## Sc3MgCo (P2_1/m)
DFT-r2SCAN results
D(E_F): 0.74 per eV per atom

## La3Y2Ir2 (C2/m)
DFT-r2SCAN results
D(E_F): 0.83 per eV per atom

## Fr2CdZn3F12 (R-3m)
DFT-r2SCAN results
D(E_F): 0.23 per eV per atom

## HfVRh6 (P4/mmm)
DFT-r2SCAN results
D(E_F): 0.60 per eV per atom

## V3Cr2B6 (Cmmm)
DFT-r2SCAN results
D(E_F): 0.50 per eV per atom

## Am2Ge (P-62m)
DFT-r2SCAN results
D(E_F): 0.81 per eV per atom

## Ba5Si3 (P4/ncc)
DFT-r2SCAN results
D(E_F): 0.36 per eV per atom

## Ca3PtCu3 (C2/m)
DFT-r2SCAN results
D(E_F): 0.32 per eV per atom

## PtAu3In2 (C2/m)
DFT-r2SCAN results
D(E_F): 0.30 per eV per atom

## Co12P7 (P-6)
DFT-r2SCAN results
D(E_F): 0.41 per eV per atom

## Mg2ZrAl (P4/mmm)
DFT-r2SCAN results
D(E_F): 0.40 per eV per atom

## IrPd2Ga2 (Cmmm)
DFT-r2SCAN results
D(E_F): 0.16 per eV per atom